First-principles data

| Crystal | Space group | Functional | Remark | Result |
|---|---|---|---|---|
| AuTiHf | No. 129 | r2SCAN+SOC | - | unit cell volume 110.8 Å³; number of formula units Z 2; volume per atom 18.47 Å³ |
| Ag₇Li | No. 225 | SCAN | - | volume of the conventional unit cell (Z = 4) 538.4 Å³ |
| ordered Sc₀.₆Ga₀.₄N | No. 12 | PBE | - | unit cell volume (20 atoms) 218.0 Å³ |
| Hg₇Pd₂Cs₃ | No. 139 | r2SCAN+rVV10 | - | volume of the conventional unit cell (24 atoms) 830.4 Å³ |
| AuNa₃O₃ | No. 136 | r2SCAN | - | unit cell volume 395.1 Å³; number of atoms in the cell 28 |
| Na₃Fe₃P₄O₁₆ | No. 15 | r2SCAN+U | - | unit cell volume 1330 Å³; number of atoms in the cell 104; volume per atom 12.79 Å³ |
| In₂Se₅ | No. 87 | PET-MAD-S 1.6 (machine-learned potential) | - | unit cell volume (14 atoms) 395.6 Å³; volume per atom 28.26 Å³ |
| Mn₂BeMgTe₄ | No. 160 | r2SCAN | not the ground state | unit-cell volume (hexagonal axes, Z = 3) 724.8 Å³ |
| Ti₂HfPb₃O₉ | No. 123 | r2SCAN | - | unit cell volume (Z = 1) 191.2 Å³ |
| PdCoNb | No. 44 | PET-OMat-S (machine-learned potential) | doubtful | unit cell volume 88.83 Å³; number of atoms in the cell 6 |
| Mn2Rh2Pd2InSn | R-3m | r2SCAN | - | unit cell volume (hexagonal axes) 377.8 Å³; number of formula units Z 3 |
| Sc2ZrAgN | P4/mmm | r2SCAN | - | unit-cell volume 86.80 Å³; number of atoms in the cell 5 |